Formula & Space group & System & Theory & Remark & Result & measured \\
\hline
(100)-oriented sulvanite-type Cu$_3$NbTe$_4$ surface & - & terminated by half a plane of Cu, with 2 Te beneath, from the bulk band edges & HSE06 & - & surface electron affinity 3.25 eV & - \\
TlUBr$_4$ & No. 15 & - & r2SCAN+U & - & volume 34.7 Å³ per atom & - \\
PbCd$_2$ZnSe$_4$ & No. 6 & (001) in-plane biaxial strain of -1.2% & HSE06 & - & calculated smallest direct gap 2.018 eV; energy relative to the unstrained cell 1.314 meV/atom; mean in-plane stress, positive in tension -0.619 GPa & - \\
ScZrSn & No. 194 & - & r2SCAN & the magnetic order is undecided & magnetic moment 0.20 μB per atom & - \\
Ca2MgAl2Si3O12 & P-1 & (001) surface, ending in O over O and O, from the bulk band edges & HSE06 & - & surface ionization energy 7.62 eV & - \\
AgBiMo$_2$O$_8$ & No. 82 & - & r2SCAN & - & refractive indices for light polarised (across c) 2.383; refractive indices for light polarised (along c) 2.275 & - \\
Cs$_2$NbBr$_6$ & No. 225 & - & r2SCAN+rVV10 & - & electron effective mass 3.10 electron masses & - \\
Ba$_2$Au$_2$SnAs & No. 187 & - & r2SCAN & - & states at the Fermi level per eV per atom of its element (Ba 5d) 0.27; states at the Fermi level per eV per atom of its element (Au 5d) 0.10; states at the Fermi level per eV per atom of its element (Sn 5s) 0.023; states at the Fermi level per eV per atom of its element (Sn 5p) 1.20; states at the Fermi level per eV per atom of its element (As 4s) 0.006; states at the Fermi level per eV per atom of its element (As 4p) 0.16 & - \\
Cu3SbSe4 & I-42m & - & r2SCAN+rVV10 & - & density 5.84 g/cm³; energy above competing phases 1 meV/atom; cohesive energy 3.46 eV/atom; states at Fermi level 0.25 per eV per atom & density = 6 g/cm³ (298 K, pycnometric) \\
sinoite (Si$_2$N$_2$O) & - & nitrogen–silicon divacancy (VN–VSi) & r2SCAN & v_N–v_Si can rearrange into a lower defect & transition level above valence band (+2/+1) -0.13 eV; transition level above valence band (+1/0) 0.34 eV & - \\
CaSc3Al8 & R3m & - & r2SCAN & - & mean Bader basin volume (Ca) 13.5 Å³; mean Bader basin volume (Sc) 13.3 Å³; mean Bader basin volume (Al) 21.4 Å³ & - \\
HfAg & No. 129 & - & r2SCAN & - & superconducting temperature at other mu star (0.10) 0.00 K; superconducting temperature at other mu star (0.16) 0.00 K & - \\